Task: estimate the r2SCAN+SOC result for C2H7N7O (space group P21/c).
Answer: spin splitting of the valence band 0.00 meV, VB spin-splitting coefficient α 0.00 eV Å, conduction band spin-splitting energy 0.00 meV and CB spin-splitting coefficient α 0.00 eV Å

Task: estimate the r2SCAN+SOC result for HfSc3Tl3S8 (space group R-3m).
Answer: spin splitting of the valence band 0.00 meV, VB spin-splitting coefficient α 0.00 eV Å, conduction band spin-splitting energy 0.00 meV and CB spin-splitting coefficient α 0.00 eV Å

Task: estimate the r2SCAN+SOC result for RbLaSiS4 (space group Pnma).
Answer: spin splitting of the valence band 0.00 meV, VB spin-splitting coefficient α 0.00 eV Å, conduction band spin-splitting energy 0.00 meV and CB spin-splitting coefficient α 0.00 eV Å

Q: What does r2SCAN+SOC give for AlCaLiF6 (LiCAF)?
A: The spin splitting of the valence band is 0.00 meV, the VB spin-splitting coefficient α is 0.00 eV Å, the conduction band spin-splitting energy is 0.00 meV and the CB spin-splitting coefficient α is 0.00 eV Å.

Q: What does r2SCAN+SOC give for MgYKCl6 (space group P-31c)?
A: The spin splitting of the valence band is 0.00 meV, the VB spin-splitting coefficient α is 0.00 eV Å, the conduction band spin-splitting energy is 0.00 meV and the CB spin-splitting coefficient α is 0.00 eV Å.

Task: estimate the r2SCAN+SOC result for KLiMgO2 (space group C2/m).
Answer: spin splitting of the valence band 0.00 meV, VB spin-splitting coefficient α 0.00 eV Å, conduction band spin-splitting energy 0.00 meV and CB spin-splitting coefficient α 0.00 eV Å

Task: estimate the r2SCAN+SOC result for C8H20N2O9 (space group C2/c).
Answer: spin splitting of the valence band 0.00 meV, VB spin-splitting coefficient α 0.00 eV Å, conduction band spin-splitting energy 0.00 meV and CB spin-splitting coefficient α 0.00 eV Å

Q: What does r2SCAN+SOC give for LiInSi2O6 (space group C2/c)?
A: The spin splitting of the valence band is 0.00 meV, the VB spin-splitting coefficient α is 0.00 eV Å, the conduction band spin-splitting energy is 0.00 meV and the CB spin-splitting coefficient α is 0.00 eV Å.